Computed values

compound & space group & method & valence spin splitting [meV] & valence spin splitting coefficient α [eV Å] & conduction spin splitting [meV] & conduction spin splitting coefficient α [eV Å] \\
\hline
TaI2Br2 & Immm & r2SCAN with spin–orbit coupling & 0.00 & 0.00 & 0.00 & 0.00 \\
HgZr4S8 & R-3m & r2SCAN with spin–orbit coupling & 0.00 & 0.00 & 0.00 & 0.00 \\